Simulation summary

Within r2SCAN, Pd4TlSb2As (space group Imm2) is found to have an As 4p contribution to N(E_F) in states per eV per As atom of 0.40. Se3Ti2 (space group R-3c) was studied in r2SCAN, where its Ti 3d contribution to N(E_F) in states per eV per Ti atom equals 0.47 and its Se 4p contribution to N(E_F) in states per eV per Se atom equals 0.021. Ag6F5Se (space group C2/m) was studied in r2SCAN, where its Ag 4d contribution to N(E_F) in states per eV per Ag atom equals 0.48, its Se 4p contribution to N(E_F) in states per eV per Se atom equals 1.88 and its F 2p contribution to N(E_F) in states per eV per F atom equals 0.19. NiP2W (space group P63/mmc) was studied in r2SCAN, where its W 5d contribution to N(E_F) in states per eV per W atom equals 0.30, its Ni 3d contribution to N(E_F) in states per eV per Ni atom equals 0.30 and its P 3p contribution to N(E_F) in states per eV per P atom equals 0.12. Within r2SCAN, Ca4Pd2AgAu (space group R-3m) is found to have a Ca 3d contribution to N(E_F) in states per eV per Ca atom of 0.49, a Pd 4d contribution to N(E_F) in states per eV per Pd atom of 0.082, an Ag 4d contribution to N(E_F) in states per eV per Ag atom of 0.021 and an Au 5d contribution to N(E_F) in states per eV per Au atom of 0.029. Zr5Mn4Pd (space group P4/mmm) was studied in r2SCAN, where its Zr 4d contribution to N(E_F) in states per eV per Zr atom equals 0.78, its Mn 3d contribution to N(E_F) in states per eV per Mn atom equals 0.41 and its Pd 4d contribution to N(E_F) in states per eV per Pd atom equals 0.16. AlMg5Sn4 (space group P4/mmm) was studied in r2SCAN, where its Al 3p contribution to N(E_F) in states per eV per Al atom equals 0.43, its Sn 5s contribution to N(E_F) in states per eV per Sn atom equals 0.077 and its Sn 5p contribution to N(E_F) in states per eV per Sn atom equals 0.43. AuBa2PdSb2 (space group P-6m2) was studied in r²SCAN+rVV10, where its Ba 5d contribution to N(E_F) in states per eV per Ba atom equals 0.12, its Pd 4d contribution to N(E_F) in states per eV per Pd atom equals 0.23, its Au 5d contribution to N(E_F) in states per eV per Au atom equals 0.064, its Sb 5s contribution to N(E_F) in states per eV per Sb atom equals 0.013 and its Sb 5p contribution to N(E_F) in states per eV per Sb atom equals 0.32. Ge2La6Si (space group Immm) was studied in r2SCAN, where its La 5d contribution to N(E_F) in states per eV per La atom equals 0.87, its La 4f contribution to N(E_F) in states per eV per La atom equals 0.081, its Ge 4s contribution to N(E_F) in states per eV per Ge atom equals 0.008, its Ge 4p contribution to N(E_F) in states per eV per Ge atom equals 0.13 and its Si 3p contribution to N(E_F) in states per eV per Si atom equals 0.15. Within r2SCAN, MgIr6Ga5 (space group Cmmm) is found to have an Ir 5d contribution to N(E_F) in states per eV per Ir atom of 0.17, a Ga 4s contribution to N(E_F) in states per eV per Ga atom of 0.007 and a Ga 4p contribution to N(E_F) in states per eV per Ga atom of 0.050. NiPtY2 (space group P21/m) was studied in r2SCAN, where its Y 4d contribution to N(E_F) in states per eV per Y atom equals 0.79, its Ni 3d contribution to N(E_F) in states per eV per Ni atom equals 0.33 and its Pt 5d contribution to N(E_F) in states per eV per Pt atom equals 0.11. Pt4RhRu (space group P4/mmm) was studied in r2SCAN, where its Ru 4d contribution to N(E_F) in states per eV per Ru atom equals 1.63, its Rh 4d contribution to N(E_F) in states per eV per Rh atom equals 1.21 and its Pt 5d contribution to N(E_F) in states per eV per Pt atom equals 0.78. Within r2SCAN, Cu2Pt2Y (space group I4/mmm) is found to have an Y 4d contribution to N(E_F) in states per eV per Y atom of 0.28, a Pt 5d contribution to N(E_F) in states per eV per Pt atom of 0.18 and a Cu 3d contribution to N(E_F) in states per eV per Cu atom of 0.095. NS4Se3Y8 (space group R-3m) was studied in r2SCAN, where its Y 4d contribution to N(E_F) in states per eV per Y atom equals 0.59, its N 2p contribution to N(E_F) in states per eV per N atom equals 0.057, its Se 4p contribution to N(E_F) in states per eV per Se atom equals 0.064 and its S 3p contribution to N(E_F) in states per eV per S atom equals 0.069. Mg2NiZn (space group Imm2) was studied in r2SCAN, where its Ni 3d contribution to N(E_F) in states per eV per Ni atom equals 0.58 and its Zn 3d contribution to N(E_F) in states per eV per Zn atom equals 0.004. Within r2SCAN, BaCaGa3 (space group Cmcm) is found to have a Ba 5d contribution to N(E_F) in states per eV per Ba atom of 0.60, a Ca 3d contribution to N(E_F) in states per eV per Ca atom of 0.47, a Ga 4s contribution to N(E_F) in states per eV per Ga atom of 0.010 and a Ga 4p contribution to N(E_F) in states per eV per Ga atom of 0.70. Fe2Ir5Rh5 (space group P-1) was studied in r2SCAN, where its Fe 3d contribution to N(E_F) in states per eV per Fe atom equals 0.61, its Rh 4d contribution to N(E_F) in states per eV per Rh atom equals 0.96 and its Ir 5d contribution to N(E_F) in states per eV per Ir atom equals 0.92. AuMg3Zn8 (space group R3m) was studied in r2SCAN, where its Au 5d contribution to N(E_F) in states per eV per Au atom equals 0.067 and its Zn 3d contribution to N(E_F) in states per eV per Zn atom equals 0.007. Within r2SCAN, IrRuTe4 (space group P2/m) is found to have a Ru 4d contribution to N(E_F) in states per eV per Ru atom of 0.82, an Ir 5d contribution to N(E_F) in states per eV per Ir atom of 0.73, a Te 5s contribution to N(E_F) in states per eV per Te atom of 0.096 and a Te 5p contribution to N(E_F) in states per eV per Te atom of 0.42. Mn2Pd2Au3 (space group C2/m) was studied in r2SCAN, where its Mn 3d contribution to N(E_F) in states per eV per Mn atom equals 0.20, its Pd 4d contribution to N(E_F) in states per eV per Pd atom equals 0.15 and its Au 5d contribution to N(E_F) in states per eV per Au atom equals 0.056. NiPdSb2Sr (space group P4/nmm) was studied in r2SCAN, where its Sr 4d contribution to N(E_F) in states per eV per Sr atom equals 0.39, its Ni 3d contribution to N(E_F) in states per eV per Ni atom equals 0.82, its Pd 4d contribution to N(E_F) in states per eV per Pd atom equals 0.22, its Sb 5s contribution to N(E_F) in states per eV per Sb atom equals 0.051 and its Sb 5p contribution to N(E_F) in states per eV per Sb atom equals 0.44. Ca4Au3In (space group Pmm2) was studied in r2SCAN, where its Ca 3d contribution to N(E_F) in states per eV per Ca atom equals 0.47, its Au 5d contribution to N(E_F) in states per eV per Au atom equals 0.041, its In 5s contribution to N(E_F) in states per eV per In atom equals 0.028 and its In 5p contribution to N(E_F) in states per eV per In atom equals 1.03. MnPd6Ge (space group P4/mmm) was studied in r2SCAN, where its Mn 3d contribution to N(E_F) in states per eV per Mn atom equals 0.18, its Pd 4d contribution to N(E_F) in states per eV per Pd atom equals 0.68, its Ge 4s contribution to N(E_F) in states per eV per Ge atom equals 0.12 and its Ge 4p contribution to N(E_F) in states per eV per Ge atom equals 0.22. Ag14SnZn (space group Amm2) was studied in r2SCAN, where its Ag 4d contribution to N(E_F) in states per eV per Ag atom equals 0.042, its Zn 3d contribution to N(E_F) in states per eV per Zn atom equals 0.007, its Sn 5s contribution to N(E_F) in states per eV per Sn atom equals 0.11 and its Sn 5p contribution to N(E_F) in states per eV per Sn atom equals 0.52.